[VASP (PBEsol)] 4H-SiC, doped with 10^17.8 cm⁻³ Al, grown at 2100 °C with anion share 1: log₁₀(p/cm⁻³) = 17.31, supersaturation of the dopant = -1.82 eV
[VASP (PBEsol with hybrid band edges)] GaSb, doped with 10^17.3 cm⁻³ Zn and 10^19.2 cm⁻³ B, grown at 700 °C with anion share 0.5 and 10^−1 bar of hydrogen, annealed at 700 °C: log₁₀(p/cm⁻³) = 18.98, acceptor binding energy = 0.0107 eV, decimal logarithm of the compensation charge density in cm⁻³ = 15.81, supersaturation of the dopant = 0.956 eV
[VASP (PBEsol)] SnSe doped to 10^18.15 cm⁻³ with sodium, grown at 400 °C in 10^−2.5 bar of hydrogen with the anion chemical potential a fraction 1 of the way from the anion-poor to the anion-rich limit, and subsequently annealed at 275 °C: log₁₀(p/cm⁻³) = 19.84, supersaturation of the dopant = -0.469 eV
[our DFT code (r²SCAN)] MoS2 with 50% WS2, doped with 10^20.63 cm⁻³ Nb, grown at 900 °C with anion share 0.85 and 10^−3.5 bar of hydrogen, annealed at 425 °C (remark: hydrogen from H2 or its compound with the anion, whichever gives it the lower chemical potential): log₁₀(p/cm⁻³) = 20.63, acceptor binding energy = 0.104 eV, solid solubility as log10(atoms/cm³) = 20.76, supersaturation of the dopant = -0.0924 eV
[VASP (PBEsol with hybrid band edges)] GaSb doped to 10^18.3 cm⁻³ with beryllium, grown at 700 °C in 10^−1 bar of hydrogen with the anion chemical potential a fraction 1 of the way from the anion-poor to the anion-rich limit, and subsequently annealed at 400 °C: log₁₀(p/cm⁻³) = 18.39, acceptor binding energy = 0.0101 eV, decimal logarithm of the compensation charge density in cm⁻³ = 15.98, supersaturation of the dopant = -0.740 eV
[our DFT code (r²SCAN)] SnS, doped with 10^18 cm⁻³ Na, grown at 685 °C with anion share 1 and 10^−2.5 bar of hydrogen, annealed at 275 °C (remark: hydrogen from H2 or its compound with the anion, whichever gives it the lower chemical potential): log₁₀(p/cm⁻³) = 20.39, acceptor binding energy = 0.00141 eV, decimal logarithm of the compensation charge density in cm⁻³ = 14.92, supersaturation of the dopant = -0.651 eV
[HSE (33% exact exchange) defect energies in mass action] ZnTe, doped with 10^17 cm⁻³ P and 10^17.5 cm⁻³ S, grown at 900 °C with anion share 0.2: log₁₀(p/cm⁻³) = 16.97, decimal logarithm of the compensation charge density in cm⁻³ = 12.88, supersaturation of the dopant = -0.902 eV
[HSE06 (33% exact exchange in cubic BN) defect energies in mass action] diamond (C) containing 10^17.5 B atoms/cm³, synthesized in 10^−1 bar of hydrogen at 800 °C and subsequently heat-treated at 600 °C (remark: hydrogen from H2 or its compound with the anion, whichever gives it the lower chemical potential): log₁₀(p/cm⁻³) = 15.82, solid solubility as log10(atoms/cm³) = 17.10, supersaturation of the dopant = 0.163 eV
[our DFT code (r²SCAN)] beryllium-doped GaP containing 38 mol% GaAs, with a dopant concentration of 10^19.3 cm⁻³, after growth in 10^−1 bar of hydrogen at 720 °C and anion share 0.5 followed by annealing at 550 °C: log₁₀(p/cm⁻³) = 19.30, acceptor binding energy = 0.0320 eV, supersaturation of the dopant = -0.342 eV
[HSE (33% exact exchange) defect energies in mass action] SnS with a SnSe content of 10% and lithium doping of 10^17 cm⁻³, for a growth temperature of 400 °C and an anion share of 1: log₁₀(p/cm⁻³) = 18.63, decimal logarithm of the compensation charge density in cm⁻³ = 12.12
[VASP (PBEsol)] SnO, doped with 10^17.5 cm⁻³ Na, grown at 450 °C with anion share 1: log₁₀(p/cm⁻³) = 19.35, supersaturation of the dopant = -0.212 eV
[VASP (PBEsol with hybrid band edges)] AlSb doped to 10^17.5 cm⁻³ with zinc, grown at 700 °C in 10^−1 bar of hydrogen with the anion chemical potential a fraction 0.66 of the way from the anion-poor to the anion-rich limit, and subsequently annealed at 400 °C: log₁₀(p/cm⁻³) = 17.43, decimal logarithm of the compensation charge density in cm⁻³ = 15.12, supersaturation of the dopant = -0.844 eV
[VASP (PBEsol with hybrid band edges)] Zn- and O-doped GaSe (N_Zn = 10^16 cm⁻³, N_O = 10^16 cm⁻³, T_growth = 575 °C, anion share = 1): log₁₀(p/cm⁻³) = 15.23, acceptor binding energy = 0.239 eV, decimal logarithm of the compensation charge density in cm⁻³ = 14.95, supersaturation of the dopant = -0.176 eV
[our DFT code (r²SCAN)] GaAs with 25% AlAs, doped with 10^18.55 cm⁻³ Cd, grown at 400 °C with anion share 0.5: log₁₀(p/cm⁻³) = 18.27, supersaturation of the dopant = 0.128 eV
[VASP (PBEsol with hybrid band edges)] Ge:Ga ([Ga] = 10^20.17 cm⁻³) grown at 900 °C: log₁₀(p/cm⁻³) = 20.17, acceptor binding energy = 0.00817 eV, solid solubility as log10(atoms/cm³) = 20.67, supersaturation of the dopant = -0.364 eV
[HSE (33% exact exchange) defect energies in mass action] GaAs:Mg ([Mg] = 10^17.2 cm⁻³, growth temperature 520 °C, anion share 0.6): log₁₀(p/cm⁻³) = 17.17, supersaturation of the dopant = -0.171 eV
[our DFT code (r²SCAN)] CuInSe₂ doped to 10^18 cm⁻³ with cadmium and prepared at a growth temperature of 450 °C, a copper share of 1 and an anion share of 0.95: log₁₀(p/cm⁻³) = 20.94, decimal logarithm of the compensation charge density in cm⁻³ = 16.9, supersaturation of the dopant = -0.392 eV
[VASP (PBEsol with hybrid band edges)] CuGaSe₂ doped to 10^18 cm⁻³ with magnesium and prepared at a growth temperature of 950 °C, a copper share of 1 and an anion share of 0.8: log₁₀(p/cm⁻³) = 18.67, decimal logarithm of the compensation charge density in cm⁻³ = 19.55
[VASP (PBEsol with hybrid band edges)] CuI with a CuBr content of 25% and lithium doping of 10^18.3 cm⁻³, for a growth temperature of 225 °C and an anion share of 0.7: log₁₀(p/cm⁻³) = 18.30, decimal logarithm of the compensation charge density in cm⁻³ = 17.39
[VASP (PBEsol with hybrid band edges)] 10^20 cm⁻³ B-doped Si after growth at 1200 °C in 10^−2 bar of hydrogen followed by an anneal at 375 °C: log₁₀(p/cm⁻³) = 20.00, acceptor binding energy = 0.0274 eV, solid solubility as log10(atoms/cm³) = 19.95, supersaturation of the dopant = 0.0277 eV
[VASP (PBEsol with hybrid band edges)] MoTe₂ doped to 10^16.5 cm⁻³ with titanium, grown at 720 °C in 10^−4 bar of hydrogen with the anion chemical potential a fraction 1 of the way from the anion-poor to the anion-rich limit, and subsequently annealed at 600 °C: log₁₀(p/cm⁻³) = 16.42, supersaturation of the dopant = -0.675 eV
[HSE (25% exact exchange in Si, 33% in Ge) defect energies with mass action] Si:B ([B] = 10^20.42 cm⁻³) grown at 1200 °C: log₁₀(p/cm⁻³) = 20.42, supersaturation of the dopant = 0.433 eV
[HSE (33% exact exchange) defect energies in mass action] GaAs:Zn ([Zn] = 10^17 cm⁻³, growth temperature 875 °C, anion share 0.45): log₁₀(p/cm⁻³) = 16.98, solid solubility as log10(atoms/cm³) = 20.02, supersaturation of the dopant = -1.37 eV
[our DFT code (r²SCAN)] GaP:Mg ([Mg] = 10^18.3 cm⁻³, growth temperature 1000 °C, anion share 0.94): log₁₀(p/cm⁻³) = 18.20, acceptor binding energy = 0.0392 eV, supersaturation of the dopant = -0.0662 eV
[VASP (PBEsol)] Be- and Te-doped AlAs (N_Be = 10^19.12 cm⁻³, N_Te = 10^19.1 cm⁻³, T_growth = 900 °C, anion share = 0.1): log₁₀(p/cm⁻³) = 17.58, solid solubility as log10(atoms/cm³) = 19.38, supersaturation of the dopant = -0.172 eV
[VASP (PBEsol with hybrid band edges)] GaSb, doped with 10^19.83 cm⁻³ Cd, grown at 450 °C with anion share 0.45: log₁₀(p/cm⁻³) = 19.83, decimal logarithm of the compensation charge density in cm⁻³ = 16.17, supersaturation of the dopant = 0.201 eV
[HSE (33% exact exchange) defect energies with mass action] ZnSe doped to 10^16.5 cm⁻³ with nitrogen, grown at 550 °C in 10^0 bar of hydrogen with the anion chemical potential a fraction 0 of the way from the anion-poor to the anion-rich limit, and subsequently annealed at 550 °C: log₁₀(p/cm⁻³) = 16.28
[our DFT code (r²SCAN)] GaAs with 30% GaP, doped with 10^19.24 cm⁻³ Be, grown at 1000 °C with anion share 0.8 and 10^−2 bar of hydrogen, annealed at 500 °C: log₁₀(p/cm⁻³) = 19.24, acceptor binding energy = 0.0259 eV, supersaturation of the dopant = -0.601 eV
[VASP (PBEsol with hybrid band edges)] Si_(1−x)Ge_x (x = 5%) doped with 10^16.1 cm⁻³ Ga and grown at 700 °C: log₁₀(p/cm⁻³) = 16.10, acceptor binding energy = 0.0413 eV
[our DFT code (r²SCAN)] MoSe2, doped with 10^16.77 cm⁻³ Nb, grown at 440 °C with anion share 0: log₁₀(p/cm⁻³) = 16.71, acceptor binding energy = 0.0840 eV, solid solubility as log10(atoms/cm³) = 19.72, supersaturation of the dopant = -0.758 eV
[HSE (33% exact exchange) defect energies in mass action] SnO:Tl ([Tl] = 10^17.5 cm⁻³, growth temperature 400 °C, anion share 1): log₁₀(p/cm⁻³) = 17.48, supersaturation of the dopant = -0.137 eV
[our DFT code (r²SCAN)] Si:Ga ([Ga] = 10^20 cm⁻³) grown at 700 °C: log₁₀(p/cm⁻³) = 20.00, acceptor binding energy = 0.0398 eV, supersaturation of the dopant = 0.133 eV